Computed values

Compound; Space group; Theory; Volume [Å³/atom]
NbW5Ta6; Immm, #71; HISS; 16.9